Calculated properties

NaP5 in No. 62 / DFT (r2SCAN) / total magnetic moment per formula unit 0.00 μB
β-VO(SO4) in Pnma / r2SCAN+U / total magnetic moment per formula unit 0.00 μB
SnReSe4 in No. 164 / r2SCAN+rVV10 (remark: another spin order may be lower) / total magnetic moment per formula unit 2.51 μB
Co3AuO6 in No. 12 / hybrid DFT (HSE06) / total magnetic moment per formula unit 0.00 μB
Ba2O(SeO4) in No. 14 / DFT (PBEsol) / total magnetic moment per formula unit 0.00 μB
Mg2CoSn2 in P21/m / DFT (r2SCAN) / total magnetic moment per formula unit 0.00 μB
Ru2CoAl in No. 123 / rSCAN (remark: another spin order may be lower) / total magnetic moment per formula unit 2.80 μB
PuBr3 in No. 12 / r2SCAN+rVV10 / total magnetic moment per formula unit 5.0 μB
Mg2VRh5B2 in No. 127 / DFT (r2SCAN) (remark: the magnetic order is undecided) / total magnetic moment per formula unit 0.00 μB
CaMnTc2O6 in No. 26 / r2SCAN+U / total magnetic moment per formula unit 0.00 μB
MgCdSi2P4 in No. 82 / r2SCANh / total magnetic moment per formula unit 0.00 μB
Ag3In2GaSe6 in No. 5 / hybrid DFT (HSE06) / total magnetic moment per formula unit 0.00 μB
Ge2S4F in No. 20 / r2SCAN+rVV10 / total magnetic moment per formula unit 0.00 μB
GdCd7Zn8SbTe7Se8 in No. 160 / r2SCAN+rVV10 (remark: the magnetic order is undecided) / total magnetic moment per formula unit 7.00 μB
CsKSr2Cl6 in No. 26 / r2SCAN+rVV10 / total magnetic moment per formula unit 0.00 μB
Sr2FeTaO6 in P21/c / r2SCAN+rVV10 (remark: not the ground state) / total magnetic moment per formula unit 5.0 μB
KNb3O4N2 in No. 38 / r2SCAN+rVV10 / total magnetic moment per formula unit 2.0 μB
Ge2Sb2S5 in No. 164 / DFT (r2SCAN) / total magnetic moment per formula unit 0.00 μB
Ti2W2N5 in No. 164 / DFT (r2SCAN) / total magnetic moment per formula unit 0.00 μB
Ba2CuFeO5 in No. 26 / r2SCAN+U (remark: the magnetic order is undecided) / total magnetic moment per formula unit 4.19 μB
RbTbZnTe3 in No. 63 / r2SCAN+rVV10 (remark: 4f moments left out) / total magnetic moment per formula unit 0.00 μB
FeRh2Zn in No. 123 / DFT (r2SCAN) / total magnetic moment per formula unit 0.00 μB
Ni5Pd2Cu in No. 123 / DFT (PBEsol) (remark: the magnetic order is undecided) / total magnetic moment per formula unit 3.53 μB
Rh5Co in P4/mmm / DFT-LDA / total magnetic moment per formula unit 0.00 μB